First-principles data

DFT-r2SCAN run on Be2ScSbO6 (space group R-3) finished: density ρ = 4.68 g/cm^3, ΔE vs. competing phases = 74 meV/atom, atomisation energy per atom = 5.77 eV atom⁻¹
DFT-r2SCAN run on Sr2HfS4 (space group Pbam) finished: density ρ = 4.57 g/cm^3, ΔE vs. competing phases = 22 meV/atom, atomisation energy per atom = 5.29 eV atom⁻¹
r²SCAN+U+rVV10 run on TlFe(CO3)(SeO3) (space group R3) finished: density ρ = 5.29 g/cm^3
r²SCAN+U+rVV10 run on W2O3I4 (space group P2/m) finished: density ρ = 6.44 g/cm^3
DFT-r2SCAN run on Zr3CuBe5 (space group P-62m) finished: density ρ = 5.05 g/cm^3, ΔE vs. competing phases = 50 meV/atom, atomisation energy per atom = 4.61 eV atom⁻¹, DOS(EF) = 0.57 per eV per atom
DFT-r2SCAN run on ScBO3 (space group Cmcm) finished: density ρ = 3.30 g/cm^3, atomisation energy per atom = 6.99 eV atom⁻¹ [measured: ScBO3 (calcite type, R-3c): density 3.45 g/cm³]
r²SCAN+rVV10 run on a-HfO2–ZrO2–Y2O3–Sc2O3 (43.9 mol% HfO2, 34.1 mol% ZrO2, 12.2 mol% Y2O3, 9.8 mol% Sc2O3) (remark: a learned potential made the glass) finished: density ρ = 6.66 g/cm^3
DFT-r2SCAN run on NbMo2GaB4 (space group Pmmm) finished: density ρ = 7.97 g/cm^3, atomisation energy per atom = 6.16 eV atom⁻¹, DOS(EF) = 0.28 per eV per atom
DFT-r2SCAN run on LiAlH4 (space group Pban) finished: density ρ = 1.19 g/cm^3, ΔE vs. competing phases = 50 meV/atom, atomisation energy per atom = 2.60 eV atom⁻¹ [measured: LiAlH4 (P21/c): density 0.917 g/cm³ (relative density), cohesive energy 1472.7 kJ/mol, or 2.5439 eV per atom (298 K)]
DFT-r2SCAN run on WReO6 (space group C2) finished: density ρ = 5.80 g/cm^3, ΔE vs. competing phases = 110 meV/atom, atomisation energy per atom = 6.00 eV atom⁻¹
DFT-r2SCAN run on Lu2Zn2O5 (space group C2/m) finished: density ρ = 7.67 g/cm^3, ΔE vs. competing phases = 129 meV/atom, atomisation energy per atom = 5.61 eV atom⁻¹
DFT-r2SCAN run on Ni5Ga2P (space group Pbam) finished: density ρ = 8.50 g/cm^3, ΔE vs. competing phases = 70 meV/atom, atomisation energy per atom = 4.42 eV atom⁻¹, DOS(EF) = 0.52 per eV per atom
DFT-r2SCAN run on Sc6MnNi (space group Pnma) finished: density ρ = 3.75 g/cm^3, ΔE vs. competing phases = 31 meV/atom, atomisation energy per atom = 4.13 eV atom⁻¹, DOS(EF) = 0.96 per eV per atom
r²SCAN+rVV10 run on (OF3)(PF6) (space group P63) finished: density ρ = 2.78 g/cm^3, ΔE vs. competing phases = 121 meV/atom, atomisation energy per atom = 2.78 eV atom⁻¹
DFT-r2SCAN run on Ba3CrS5 (space group P63/mcm) finished: density ρ = 4.61 g/cm^3, ΔE vs. competing phases = 74 meV/atom, atomisation energy per atom = 4.55 eV atom⁻¹, DOS(EF) = 0.07 per eV per atom
DFT-r2SCAN run on Hf2ZnAl5 (space group Pbam) finished: density ρ = 7.00 g/cm^3, ΔE vs. competing phases = 9 meV/atom, atomisation energy per atom = 4.44 eV atom⁻¹, DOS(EF) = 0.28 per eV per atom
DFT-r2SCAN run on CaV2O4 (space group Pnma) finished: density ρ = 4.65 g/cm^3, ΔE vs. competing phases = -56 meV/atom, atomisation energy per atom = 6.13 eV atom⁻¹
r²SCAN+rVV10 run on a-Al2O3–BaO–SiO2–ZrO2 (37 mol% Al2O3, 34.2 mol% BaO, 21.9 mol% SiO2, 6.8 mol% ZrO2) (remark: a learned potential made the glass) finished: density ρ = 3.74 g/cm^3
DFT-r2SCAN run on HfPtZn2 (space group Cmcm) finished: density ρ = 12.94 g/cm^3, ΔE vs. competing phases = 18 meV/atom, atomisation energy per atom = 4.42 eV atom⁻¹, DOS(EF) = 0.28 per eV per atom
r²SCAN+rVV10 run on a-Ga20Ge16Se14S50 (at.%) (remark: a learned potential made the glass) finished: density ρ = 3.40 g/cm^3
r²SCAN+rVV10 run on CdZn3Te4 (space group P-43m) finished: density ρ = 5.73 g/cm^3, ΔE vs. competing phases = 11 meV/atom, atomisation energy per atom = 2.57 eV atom⁻¹
r²SCAN+U run on LiCrB2O4(OH)2 (space group C2/c) finished: density ρ = 3.46 g/cm^3, ΔE vs. competing phases = 62 meV/atom
DFT-r2SCAN run on HfTa2C3 (space group Immm) finished: density ρ = 13.87 g/cm^3, ΔE vs. competing phases = 4 meV/atom, atomisation energy per atom = 8.37 eV atom⁻¹, DOS(EF) = 0.26 per eV per atom
r²SCAN+rVV10 run on CsRb3CaCr3Br6Cl6 (space group P4mm) finished: density ρ = 3.78 g/cm^3, ΔE vs. competing phases = 10 meV/atom, atomisation energy per atom = 3.51 eV atom⁻¹, DOS(EF) = 0.12 per eV per atom
DFT-r2SCAN run on Ga4O3 (space group P212121) finished: density ρ = 5.05 g/cm^3, ΔE vs. competing phases = 129 meV/atom, atomisation energy per atom = 4.23 eV atom⁻¹
DFT-PBEsol run on Zn3CdBi (space group P21/m) finished: density ρ = 8.936 g/cm^3, mean NN distance = 2.697 angstrom, lattice parameter a = 4.156 angstrom, b-axis lattice constant = 4.105 angstrom, length of lattice vector c = 11.30 angstrom, angle β between the conventional lattice vectors a and c = 94.05 °
r²SCAN+rVV10 run on a-Al2O3–MgO (53.8 mol% Al2O3, 46.2 mol% MgO) (remark: a learned potential made the glass) finished: density ρ = 3.06 g/cm^3
r²SCAN+rVV10 run on MgRhCuCdSb2 (space group Cc) finished: density ρ = 7.53 g/cm^3, ΔE vs. competing phases = 52 meV/atom, atomisation energy per atom = 3.41 eV atom⁻¹, DOS(EF) = 0.38 per eV per atom
DFT-r2SCAN run on InGaN2 (space group Pna21) finished: density ρ = 6.63 g/cm^3, atomisation energy per atom = 4.06 eV atom⁻¹
DFT-r2SCAN run on TaNbCo (space group Fmmm) finished: density ρ = 12.00 g/cm^3, ΔE vs. competing phases = 0 meV/atom, atomisation energy per atom = 6.51 eV atom⁻¹, DOS(EF) = 0.79 per eV per atom
r²SCAN+rVV10 run on Cs8HgTl4In6 (space group R3c) finished: density ρ = 5.39 g/cm^3, ΔE vs. competing phases = 35 meV/atom, atomisation energy per atom = 1.95 eV atom⁻¹
DFT-r2SCAN run on Nd3Th4N7 (space group R3) finished: density ρ = 10.06 g/cm^3, ΔE vs. competing phases = 1 meV/atom, DOS(EF) = 0.33 per eV per atom